Within r²SCAN, Pt4VMnMo2 (Cmmm, #65) (remark: doubtful) is found to have a conventional cell volume of 236.4 Å³ and a number of atoms in the cell of 16.
AuPdZrYBa (I4/mmm, #139) was studied in r²SCAN, where its unit cell volume (Z = 32) equals 4741 Å³.
Hg8SeTe7 (Pmm2) was studied in Stillinger-Weber (force field), where its unit cell volume equals 527.4 Å³ and its number of atoms in the cell equals 16.
Within SevenNet-l3i5 (machine-learned potential), Ga3In2N5 (C2, #5) is found to have a cell volume of 267.5 Å³, a number of formula units Z of 2 and a volume per atom of 13.38 Å³.
Within r²SCAN, HfCuYS4 (Imma, #74) is found to have a cell volume (Z = 4) of 602.8 Å³ and a volume per atom of 21.53 Å³.
Nb2TaHfN4 (P4mm, #99) was studied in PET-OMat-S (machine-learned potential), where its cell volume equals 89.10 Å³ and its number of atoms in the cell equals 8.
Within PET-MAD-S 1.6 (machine-learned potential), ZnMgH3F (Cm, #8) is found to have a cell volume of 237.3 Å³, a number of formula units Z of 4 and a volume per atom of 9.888 Å³.
Within rev-vdW-DF2, cubic SnMg2 is found to have a cell volume V of 311.4 Å³ and a number of atoms in the cell of 12.
Within r²SCAN, Rh2Th (P6_3/mmc, #194) is found to have a conventional cell volume (6 atoms) of 113.6 Å³ and a volume per atom of 18.93 Å³.
HgZnSSe (P3m1) was studied in LDA, where its cell volume V equals 92.81 Å³, its number of formula units Z equals 1 and its volume per atom equals 23.20 Å³.
Within PBEsol, NbAs (P4/nmm, #129) is found to have a unit-cell volume (4 atoms) of 67.24 Å³.
Ti4CO5 (C2, #5) was studied in r²SCAN, where its unit cell volume equals 210.4 Å³, its number of atoms in the cell equals 20 and its volume per atom equals 10.52 Å³.
Nb was studied in r²SCAN, where its unit-cell volume equals 36.00 Å³, its number of atoms in the cell equals 2 and its volume per atom equals 18.00 Å³.
ordered NaLaSe0.5S1.5 (Cm, #8) was studied in PBEsol, where its cell volume equals 408.1 Å³ and its number of atoms in the cell equals 16.
Within r²SCAN, AlCu2Mo (P4/mmm, #123) is found to have a unit cell volume (4 atoms) of 52.28 Å³.
VO2F (Cmcm, #63) was studied in r2SCAN+U, where its unit cell volume equals 221.4 Å³ and its number of formula units Z equals 4.